{"formula": "CsGa2SnGe3Te2", "sg": "Amm2, orthorhombic", "xc": "r2SCAN", "net magnetization [μB/atom]": 0.0}
{"formula": "ThAs", "sg": "Fm-3m", "xc": "r2SCAN+rVV10", "net magnetization [μB/atom]": 0.0}
{"formula": "Na2LiICl4", "sg": "C2/m, monoclinic", "xc": "r2SCAN+rVV10", "net magnetization [μB/atom]": 0.0}
{"formula": "ordered Ba0.5Sr0.5HfO3", "sg": "I-42m, tetragonal", "xc": "r2SCAN", "net magnetization [μB/atom]": 0.0}
{"formula": "BiSbTe2", "sg": "P3m1", "xc": "r2SCAN", "net magnetization [μB/atom]": 0.0}
{"formula": "ordered K0.5Li0.5MnP", "sg": "P4/nmm, tetragonal", "xc": "r2SCAN", "net magnetization [μB/atom]": 0.0}
{"formula": "MgCuGe", "sg": "Pnma, orthorhombic", "xc": "r2SCAN", "net magnetization [μB/atom]": 0.0}
{"formula": "CaMgIn6", "sg": "P4/mmm, tetragonal", "xc": "r2SCAN", "net magnetization [μB/atom]": 0.0}